Simulation summary

Compound  Space group  Functional  Computed absorption threshold measured from the band-gap energy [eV]  Absorption threshold for vertical transitions at α = 10 μm⁻¹ [eV]  Absorption coefficient at 589 nm from direct transitions [per μm]  Ideal PCE at 0.5 μm absorber thickness (direct transitions only) [%]
Ba3 Cu2 Rb2 S10 Sb2  No. 12  r2SCAN+rVV10 shifted to the HSE06 gap  0.07  2.78  0.00  13.9